First-principles data

Formula & Symmetry & Method & Remark & Result \\
\hline
ZnHgSSe & P3m1, No. 156 & PBE & - & unit cell volume 101.0 Å³; number of formula units Z 1 \\
Sc₂ZrN₃ & I4/mmm, No. 139 & r2SCAN & - & unit cell volume 139.0 Å³; number of atoms in the cell 12 \\
Pt6ZnGa & Fm-3m & r2SCAN & - & volume of the unit cell 478.1 Å³; number of atoms in the cell 32 \\
CsCl₃ & R-3m, No. 166 & PBEsol & - & cell volume V (hexagonal axes) 571.9 Å³; number of formula units Z 3 \\
Ca₃N₂ & I4/m, No. 87 & r2SCAN & - & volume of the conventional unit cell 752.8 Å³; number of formula units Z 8 \\
AuSbTe & P3m1 & r²SCAN+rVV10 & - & unit cell volume (Z = 1) 75.72 Å³ \\
Pb₂HfSnO₆ & Pmm2, No. 25 & PBEsol & - & unit cell volume (10 atoms) 138.7 Å³ \\
MnNi₂ & C2/m, No. 12 & PET-OMat-S (machine-learned potential) & - & unit cell volume (6 atoms) 64.13 Å³; volume per atom 10.69 Å³ \\
BaGe2 & P4332 & r2SCAN & - & unit cell volume 334.9 Å³; number of formula units Z 4; volume per atom 27.91 Å³ \\
ScIrB₄ & Immm, No. 71 & r2SCAN & - & unit cell volume 111.1 Å³; number of atoms in the cell 12 \\
Pb₂Cd₂S₃Te & Pm, No. 6 & SCAN+rVV10 & - & volume of the unit cell 235.7 Å³; number of formula units Z 1 \\
GaIn₂BP₄ & Pm, No. 6 & r2SCAN & - & unit cell volume 164.3 Å³; number of formula units Z 1 \\
HfV2Co & P21/m & r2SCAN & - & conventional cell volume (Z = 6) 349.0 Å³ \\
Y₃O₄Br & Cmcm, No. 63 & r²SCAN+rVV10 & - & volume of the unit cell (32 atoms) 548.2 Å³; volume per atom 17.13 Å³ \\
ZrTi₂Si₃ & I4/mmm, No. 139 & r2SCAN & - & unit cell volume (24 atoms) 411.8 Å³ \\
WO₃ & Pm-3m, No. 221 & AM05 & - & conventional cell volume 55.24 Å³; number of formula units Z 1 \\
1T-TiS₂ & - & GFN1-xTB (tight binding) & doubtful: it relaxed to a cell whose proportions differ from the given one's by over 8% & volume of the conventional unit cell (Z = 1) 51.96 Å³ \\
Pt3Rh3Al2 & Pmmm & r2SCAN & - & volume of the unit cell (8 atoms) 113.5 Å³; volume per atom 14.19 Å³ \\
CsCl-type NdTl & - & PBE & - & unit cell volume (2 atoms) 59.72 Å³ \\
Hf₃Ni₄Ge₄ & Immm, No. 71 & PBEsol & - & cell volume V (22 atoms) 317.9 Å³; volume per atom 14.45 Å³ \\
NaLiNb2O6 & R3 & PET-OMat-S (machine-learned potential) & - & cell volume V (hexagonal axes) 359.3 Å³; number of formula units Z 3 \\
DyIr₃B₂ & P6/mmm, No. 191 & r2SCAN & - & volume of the unit cell (6 atoms) 79.92 Å³ \\
SrCaGaSbO₆ & I-4, No. 82 & r2SCAN & - & conventional cell volume (Z = 2) 236.9 Å³ \\
Rb₂NbO₃F & I4mm, No. 107 & r2SCAN & - & unit cell volume 232.0 Å³; number of atoms in the cell 14; volume per atom 16.57 Å³ \\